Calculated properties

Calculations on tetragonal Cu2CdSiS4 (I-42m, no. 121) (T = 600 K) with r²SCAN yield a median phonon MFP for thermal transport of 52 nm, a median group speed of heat-conducting phonon modes of 2.5 km/s and a thermal-conductivity-weighted median phonon lifetime of 20 ps.
With GGA-PBEsol, we obtain for tetragonal In2AlNSb2 (I-4m2, no. 119) a wavenumber of the lowest-lying optical phonon at the Brillouin zone centre (negative if imaginary) of 31.25 1/cm.
With r2SCAN+rVV10, we obtain for the Sc2Si2O7(110)–Pb(111) interface a vertical distance across the interface of 2.83 Å.
Calculations on cubic Bi2Zn3S6 (I-43m, no. 217) with HSE yield a calculated bandgap of 3.27 eV.
Calculations on interstitial N in Ca3AlN3 (P21/c) with HSE (remark: further charges may be stable) yield a transition level ε(+3/+1) measured from the VBM of 0.48 eV, a transition level ε(+3/+1) measured down from the CBM of 3.16 eV, a transition level ε(+1/0) measured from the VBM of 0.98 eV, a transition level ε(+1/0) measured down from the CBM of 2.66 eV, a transition level ε(0/−1) measured from the VBM of 1.33 eV and a transition level ε(0/−1) measured down from the CBM of 2.31 eV.
With r²SCAN, we obtain for tetragonal Y2Pt4GaAl3 (P-4m2, no. 115) a plasma frequency ωp of 4.02 eV, a Fermi-surface rms average of vF of 4.71 ×10⁵ m/s, a figure of merit ρ0λ of 15.9 ×10⁻¹⁶ Ω m², a lowest plasma frequency ωp of 2.53 eV, an ωp,max of 4.59 eV and an electrical resistivity times electron mean free path (ρ·λ) for transport along the best axis of 12.3 ×10⁻¹⁶ Ω m².
With HSE, we obtain for the (11-20) surface of MgCd2STe2 (P3m1) (4.4 Å film) a VBM depth below vacuum of 6.34 eV.
Calculations on LiClO4 (Pnma) with r²SCAN yield a B/G of 1.67, a longitudinal wave speed cL of 4.66 km/s, a vt of 2.69 km/s, a Debye sound velocity vD of 2.98 km/s, a θ_Debye of 390 K and a minimum phonon thermal conductivity of 1.1 W/(m·K).
With r2SCANh, we obtain for SrMg3SiN4 (I41/a) (remark: without LO-TO splitting) a top zone-centre optical mode of 859 1/cm.
With r²SCAN, we obtain for cubic Ca2NF (Fd-3m, no. 227) a mean Bader basin volume V_Bader of Ca of 12.8 Å^3, a mean Bader basin volume V_Bader of N of 19.3 Å^3 and a mean Bader basin volume V_Bader of F of 16.3 Å^3.
Calculations on orthorhombic MnAl2WO8 (Cmmm, no. 65) with r2SCAN+U yield an average electron effective mass of 0.94 m_0.
Calculations on a N substitutional on Se in orthorhombic LiMg2InSe4 (Pmn21, no. 31) (Wyckoff site 2a, x = 0, y = 0.83, z = 0.12) with r2SCAN+rVV10 with HSE06 band edges yield a transition level ε(0/−1) measured from the VBM of 0.94 eV and a transition level ε(0/−1) measured down from the CBM of 2.17 eV.
Calculations on tetragonal AlCuN (P4/nmm, no. 129) (at 12 gigapascals) with HSE (remark: without LO-TO splitting) yield a top zone-centre optical mode of 706 1/cm.
Calculations on Y2RuIrGe2 (Pmc21) with r²SCAN (remark: metallic, and in good metals electrons carry most of the heat) yield a B/G of 2.21, a longitudinal wave speed cL of 4.91 km/s, a vt of 2.61 km/s, a Debye sound velocity vD of 2.91 km/s, a θ_Debye of 327 K and a minimum phonon thermal conductivity of 0.80 W/(m·K).
Calculations on a neutral Al antisite on the Ir site in trigonal Zr3Ir2RhAl3 (P31m, no. 157) (calculated in a cell of 27 atoms) with TM yield a density of states N(E) averaged over approximately EF ± 0.4 eV of 0.535 states/eV per atom.
With r²SCAN, we obtain for Mg2RhGeSi (C2/m) an interband contribution to ε2 at 3 eV of 17 and an interband contribution to ε2 at 5 eV of 7.5.